Computed values

HfZrIr2Ni2 [Pm]; DFT (PBEsol); cell volume: 92.77 Å³; number of formula units Z: 1
monoclinic Pt3NiTi [Cm, no. 8]; r2SCAN meta-GGA; cell volume (10 atoms): 143.5 Å³; volume per atom: 14.35 Å³
Ti2Nb2Re2HgBi [Cmcm]; r2SCAN meta-GGA; cell volume: 606.7 Å³; number of atoms in the cell: 32
tetragonal Au2Ni [I4/mmm, no. 139]; TM; cell volume (6 atoms): 88.91 Å³; volume per atom: 14.82 Å³
orthorhombic Sn2ZnAg6 [Immm, no. 71]; r2SCAN meta-GGA; cell volume: 348.4 Å³; number of formula units Z: 2
cubic CaTiO3 [Pm-3m]; DFT-LDA; cell volume: 55.39 Å³; number of atoms in the cell: 5; volume per atom: 11.08 Å³
cubic SnAuNi2 [Fm-3m, no. 225]; MACE-MPA-0 (machine-learned potential); cell volume (Z = 4): 236.4 Å³; volume per atom: 14.78 Å³
tetragonal In9Ag2Rb [I41/amd, no. 141]; r2SCAN meta-GGA; cell volume: 1260 Å³; number of formula units Z: 4
rhombohedral GaInNAs [R3m, no. 160]; DFT (PBE); cell volume (hexagonal axes): 235.8 Å³; number of formula units Z: 3
monoclinic Mg4Ba2Sb3As [Cm, no. 8]; PET-OMAD-S (machine-learned potential); cell volume: 606.1 Å³; number of atoms in the cell: 20
rhombohedral Ti6SiS14 [R-3, no. 148]; HSE06+D3; cell volume (hexagonal axes): 1239 Å³; number of atoms in the cell: 63
trigonal GaBaGeH [P3m1, no. 156]; DFT (PBEsol); cell volume (4 atoms): 82.27 Å³; volume per atom: 20.57 Å³
trigonal Cu2ScNaP2 [P-3m1, no. 164]; r2SCAN meta-GGA; cell volume (Z = 1): 101.1 Å³; volume per atom: 16.85 Å³
tetragonal Al4PtGe [P4/mmm, no. 123]; r2SCAN+rVV10; cell volume: 105.9 Å³; number of atoms in the cell: 6
Cu2GePBi [P4mm]; DFT (PBE); cell volume: 103.7 Å³; number of formula units Z: 1; volume per atom: 20.74 Å³
cubic Cd3Ta [Pm-3m, no. 221]; DFT (PBEsol); cell volume: 74.92 Å³; number of formula units Z: 1